At the r²SCAN+rVV10 level, Ge1 Sc1 Ta1 in P4/nmm shows a net magnetic moment of 0.57 μB/formula unit.
According to LDA+U, Er1 P1 in P63/mmc (remark: another spin order may be lower) has a net magnetic moment of 3.02 μB/formula unit.
At the DFT-r2SCAN level, Au4 Cu15 Mn1 in P4/mmm shows a net magnetic moment of 0.00 μB/formula unit.
According to DFT-HSE06, Fe2 O7 P2 in C2/m (remark: other calculations of this phase find no net moment) has a net magnetic moment of 8.00 μB/formula unit.
At the DFT-PBEsol level, LaGd2In3 in P4/mmm (remark: another spin order may be lower) shows a net magnetic moment of 14.77 μB/formula unit.
According to r²SCAN+rVV10, La2 N1 Ni2 O3 in Fmmm (remark: another spin order may be lower) has a net magnetic moment of 1.37 μB/formula unit.
At the r²SCAN+rVV10 level, H2 Mg1 Mo2 N4 in P-3m1 shows a net magnetic moment of 0.00 μB/formula unit.
At the DFT-r2SCAN level, HfP2O6 in Pa-3 shows a net magnetic moment of 0.00 μB/formula unit.
According to r²SCAN+rVV10, Co3 Sc2 Ta1 in Cmmm has a net magnetic moment of 2.15 μB/formula unit.
At the DFT-r2SCAN level, Cl2 O8 Sr1 in I-4 shows a net magnetic moment of 0.00 μB/formula unit.
At the PBEsol+SOC level, zircon-type NdCrO4 (remark: other calculations of this phase find no net moment) shows a net magnetic moment of 3.95 μB/formula unit.
According to r²SCANh, Cd3 O7 Pb2 in Cmc21 has a net magnetic moment of 0.00 μB/formula unit.